DFT results

Q: What does PBEsol give for PbZnSSe [P2/m]?
A: The cell volume is 179.8 Å³, the number of formula units Z is 2 and the volume per atom is 22.48 Å³.

Q: What does r2SCAN give for ordered Hf3Te0.75S0.25 [P1, No. 1]?
A: The unit cell volume is 339.7 Å³, the number of atoms in the cell is 16 and the volume per atom is 21.23 Å³.

Q: What does SevenNet-l3i5 (machine-learned potential) give for antiperovskite Co4N?
A: The unit cell volume is 51.73 Å³ and the number of formula units Z is 1.

Task: estimate the HSE06+D3 result for Cs4Zn3As2S2 [Pccm, No. 49].
Answer: unit-cell volume 614.5 Å³ and number of formula units Z 2